With r2SCAN meta-GGA, we obtain for Al3NP2 in P63mc (remark: without LO-TO splitting) a highest-frequency Γ mode without LO–TO splitting of 752 cm-1.
Calculations on PdAu₂Sn₂Sb₂ (110) in No. 12 (11.8 Å film) with HSE06 hybrid DFT yield an electronic density of states near the Fermi level (within about 0.2 eV) of 0.295 states/eV per atom.
Calculations on HfSnS₃ in No. 62 with r2SCAN+rVV10 yield a S rms displacement from equilibrium along a, ⟨u_a²⟩^(1/2), at 298 K of 0.123 Å, an rms displacement u_rms of S along [010] at T = 298 K of 0.090 Å and a square root of the c-axis mean-square displacement (MSD) of S at 298 K of 0.103 Å.
Calculations on Pd₈Pt₂Bi in No. 12 with r2SCAN meta-GGA yield an unscreened intraband plasma energy of 3.26 eV, a lowest bare plasma energy over all polarisations of 2.85 eV, a ħω of the lowest plasmon of 21.98 eV, a localised surface plasmon Q factor (−ε1/ε2) for 633 nm light of 0.67, a solar absorptance αs (opaque) of 28 % and a visible transmittance T_vis at a film thickness of 10 nm of 22 %.
With r2SCAN meta-GGA, we obtain for Sc₆Ir₅Cu in No. 71 an imaginary part of the interband dielectric function at 3 eV of 7.1 and an imaginary part of the interband dielectric function at 5 eV of 17.
Calculations on La₂Pd₄CuSn₃ in No. 115 with r2SCAN meta-GGA yield a NN Pd–Sn separation of 2.60 Å, a NN Pd–Cu separation of 2.61 Å and a NN La–Cu separation of 3.42 Å.
With r2SCAN meta-GGA, we obtain for Mg5Ni2Ga12 in Cmmm a CIELAB lightness of 88, a CIE a* of 0.00, a yellowness (b*) of 1 and a CIELAB chroma C* of 1.
Calculations on a neutral Bᵢ center in CuAu₂Te₄ in No. 12 (28-atom cell, from the pure elements) with BEEF-vdW (remark: doubtful: it includes the strain energy of another functional's geometry) yield a defect formation enthalpy ΔHf of 2.67 eV.
Calculations on ZrTaFeRu in P4mm with r2SCAN meta-GGA yield an EFG tensor eigenvalue Vzz for Zr of -1.69 ×10²¹ V/m², an electric field gradient asymmetry η at the zirconium nucleus of 0.00, a magnitude of the Zr quadrupole coupling constant of 7.18 MHz, a highest Zr NQR frequency of 2.16 MHz, an EFG tensor eigenvalue Vzz for Ta of 1.11 ×10²¹ V/m² and an electric field gradient asymmetry η at the tantalum nucleus of 0.00.
Calculations on La₂NiIr₃Sn₄ in No. 115 with r2SCAN meta-GGA yield a mean atoms-in-molecules (AIM) basin volume for La of 22.3 Å³, a mean atoms-in-molecules (AIM) basin volume for Ni of 16.5 Å³, a mean atoms-in-molecules (AIM) basin volume for Ir of 25.9 Å³ and a mean atoms-in-molecules (AIM) basin volume for Sn of 19.8 Å³.
With RPA@r2SCAN, we obtain for KInO₂ in No. 164 a formation energy from the elements of -1.79 eV per atom.
Calculations on Li₄PbPdO₆ in No. 5 with r2SCAN meta-GGA yield a stiffness matrix element C44 of 35.5 GPa, a stiffness matrix element C55 of 40.3 GPa, a stiffness matrix element C66 of 52.0 GPa, a stiffness matrix element C15 of 8.8 GPa, a stiffness matrix element C25 of -25.2 GPa and a stiffness matrix element C35 of -8.5 GPa.
With G₀W₀@r2SCAN, we obtain for ordered Hg₀.₂Cd₀.₈S in No. 160 a calculated fundamental band gap from G₀W₀ of 1.63 eV.
Calculations on CuSeO₃ in No. 2 with r2SCAN meta-GGA yield a convex hull distance ΔE_hull of 0.0 meV/atom, a cohesive energy Ec of 3.78 eV per atom and a D_calc of 4.67 g/cc.
With r2SCAN+rVV10, we obtain for Ba2LaInSe4 in P2/m a stiffness matrix element C11 of 67.0 GPa, a stiffness matrix element C12 of 20.8 GPa, a stiffness matrix element C13 of 32.8 GPa, a stiffness matrix element C22 of 71.0 GPa, a stiffness matrix element C23 of 32.8 GPa and a stiffness matrix element C33 of 67.5 GPa.
With DFT (PBEsol), we obtain for Zn₂HgSe₂Te in No. 8 an incompressibility of 56 GPa.